First-principles data

## RbSrRh4As4 (space group Cmmm)
r²SCAN results
spectrally averaged (700–1350 nm) volume-normalised absorption of a small nanosphere in water: 9.4 μm² per μm³
spectrally averaged (400–700 nm) volume-normalised absorption of a small nanosphere in water: 16.4 μm² per μm³

## YSb2Te (space group Cmcm)
r²SCAN results
spectrally averaged (700–1350 nm) volume-normalised absorption of a small nanosphere in water: 4.5 μm² per μm³
spectrally averaged (400–700 nm) volume-normalised absorption of a small nanosphere in water: 13.1 μm² per μm³

## RhPdSi (space group P-62m)
r²SCAN results
spectrally averaged (700–1350 nm) volume-normalised absorption of a small nanosphere in water: 6.0 μm² per μm³
spectrally averaged (400–700 nm) volume-normalised absorption of a small nanosphere in water: 17.7 μm² per μm³

## Rh6CdAs4 (space group P-6m2)
r²SCAN results
spectrally averaged (700–1350 nm) volume-normalised absorption of a small nanosphere in water: 5.2 μm² per μm³
spectrally averaged (400–700 nm) volume-normalised absorption of a small nanosphere in water: 12.2 μm² per μm³